With LDA, we obtain for the Ta-Mo compound Ta3Mo5 (Im-3m, #229) a min. optical phonon freq. at Γ (imag. as negative) of 142.0 cm^-1.
Calculations on lead cadmium tin selenide (Pb2CdSnSe4) (R-3m, #166) with r²SCAN yield a min. optical phonon freq. at Γ (imag. as negative) of 35.16 cm^-1.
With GGA-PBEsol, we obtain for ordered In0.5Al0.5P (P-4m2, #115) ((100) plane strained biaxially by +3%, remaining dimensions unchanged) a min. optical phonon freq. at Γ (imag. as negative) of 63.16 cm^-1.
Calculations on La2Rh3Ge (R-3m) (-1.5% biaxial strain in the (0001) plane) with PET-OMat-S (machine-learned potential) yield a min. optical phonon freq. at Γ (imag. as negative) of 74.41 cm^-1.
Calculations on Mg2SeTe (P3m1) with r²SCAN yield a min. optical phonon freq. at Γ (imag. as negative) of 51.08 cm^-1, an average lattice thermal conductivity at 300 K of 12.49 W/m·K, a lattice thermal conductivity κ⊥ (normal to c) at 300 K of 13.26 W/m·K, a lattice thermal conductivity parallel to c (300 K) of 10.95 W/m·K and an average κL at 300 K (isotopically pure) of 13.23 W/m·K.
Calculations on scandium molybdenum silicide (Sc2MoSi5) (I4mm, #107) with GGA-PBEsol yield a min. optical phonon freq. at Γ (imag. as negative) of -85.23 cm^-1.
With r²SCAN, we obtain for TiSi2C3 (P3m1) a min. optical phonon freq. at Γ (imag. as negative) of 141.9 cm^-1, an average lattice thermal conductivity at 300 K of 135.7 W/m·K, a lattice thermal conductivity κ⊥ (normal to c) at 300 K of 169.9 W/m·K, a lattice thermal conductivity parallel to c (300 K) of 67.13 W/m·K and an average κL at 300 K (isotopically pure) of 154.8 W/m·K.
With GGA-PBEsol, we obtain for Cu2GaBS4 (I-42m, #121) a min. optical phonon freq. at Γ (imag. as negative) of 97.34 cm^-1.